Computed values

Tb2Mo3Si4 [P21/c] | PET-OMat corrected by r2SCAN, by thermodynamic integration | heat of fusion by a potential corrected by DFT: 402.3 kJ/mol | change of volume on melting by a potential corrected by DFT: 12.1 % | melting point: 2179 K
orthorhombic ZrTi2N3 [Immm, orthorhombic] | PET-MAD corrected by r2SCAN, by thermodynamic integration | heat of fusion by a potential corrected by DFT: 314.4 kJ/mol | change of volume on melting by a potential corrected by DFT: 20.6 % | melting point: 3091 K